DFT results

We ran the study of a defect in DD-RSH-CAM (with r²SCAN+rVV10's lattice and size correction) on N in an interstitial position (N<sub>i</sub>) in InP and found that its DD-RSH-CAM donor transition level below the conduction band minimum is 0.70 eV and its DD-RSH-CAM depth of the defect's deepest level from the nearer band edge is 0.70 eV.

We ran the study of a defect in DD-RSH-CAM (with r²SCAN's lattice and size correction) on a S vacancy defect (VS) in tetragonal AgCd<sub>2</sub>AlS<sub>4</sub> (#121) and found that its DD-RSH-CAM donor transition level below the conduction band minimum is 1.53 eV, its defect acceptor ionization energy E<sub>A</sub> − E<sub>V</sub> from DD-RSH-CAM is 3.14 eV and its DD-RSH-CAM depth of the deepest anion vacancy defect level, measured from the nearer of the VBM and CBM is 1.53 eV.

When a P-on-Se substitution (PSe) in tetragonal ZnBeSe<sub>2</sub> (#122) is calculated with the study of a defect in DD-RSH-CAM (with r²SCAN's lattice and size correction), the DD-RSH-CAM donor transition level below the conduction band minimum is 3.19 eV, the defect acceptor ionization energy E<sub>A</sub> − E<sub>V</sub> from DD-RSH-CAM is 1.01 eV and the DD-RSH-CAM depth of the defect's deepest level from the nearer band edge is 1.01 eV.